Computed values

r2SCAN meta-GGA gives CaRhSn (P4/nmm) an ε_2^inter(0.5 eV) of 18, an ε_2^inter(0.75 eV) of 20, an ε_2^inter(1 eV) of 21, an ε_2^inter(1.25 eV) of 20, an ε_2^inter(1.5 eV) of 18 and an ε_2^inter(2 eV) of 15.
r2SCAN meta-GGA predicts that Sm(SeO3)Cl(010) (Pnma) (O-terminated, with SmSeOCl beneath) has a surface formation energy of 0.45 J m-2.
HISS gives ScAg5Si (P4/mmm) a calculated band gap E_g of 0.00 eV.
r2SCAN meta-GGA predicts that YPdCuSi2 (I-4m2) has an ε_2^inter(0.5 eV) of 21, an ε_2^inter(0.75 eV) of 24, an ε_2^inter(1 eV) of 28, an ε_2^inter(1.25 eV) of 17, an ε_2^inter(1.5 eV) of 13 and an ε_2^inter(2 eV) of 12.
r2SCAN meta-GGA predicts that Na2GeO3 (Cmc21) has a mean onsite force constant of the sodium atoms of 63 N/m, a mean onsite force constant of the germanium atoms of 590 N/m and a mean onsite force constant of the oxygen atoms of 240 N/m.
r2SCAN+rVV10 gives Ga2SbP (P-4m2) an electron effective mass in the ab plane of 0.11 m_e and an electron mass parallel to the c-axis of 0.13 m_e.
r2SCAN meta-GGA predicts that BaCu3Rh4O12 (Im-3) has an average copper spin moment with its induced spin polarisation included of 0.55 μ_B and an average rhodium spin moment with its induced spin polarisation included of 0.70 μ_B.
GGA-PBEsol gives K6Zn3O (C2/m) an electronic DOS in a window of about ±0.2 eV centered on the Fermi energy of 0.441 states/eV per atom.
r2SCAN meta-GGA gives T2-phase Ta5GeB2 a 11 component of the elastic stiffness tensor in Voigt notation of 485 GPa, a 12 component of the elastic stiffness tensor in Voigt notation of 129 GPa, a 13 component of the elastic stiffness tensor in Voigt notation of 148 GPa, a 33 component of the elastic stiffness tensor in Voigt notation of 426 GPa, a 44 component of the elastic stiffness tensor in Voigt notation of 183 GPa and a 66 component of the elastic stiffness tensor in Voigt notation of 151 GPa.
r2SCAN+rVV10 predicts that NaZnCl3 (C2/c) has a V_zz(Zn) of -3.18 ×10²¹ V/m², a η_Q(Zn) of 0.57, a magnitude of C_Q(Zn) of 9.38 MHz and a highest Zn NQR frequency of 2.66 MHz.
r2SCANh gives TaCu3Po4 (P-43m) a volume of 28.5 Å³ per atom.
r2SCAN+rVV10 predicts that UHfSe4 (C2/m) has a DOS at the Fermi level of 0.38 per eV per atom.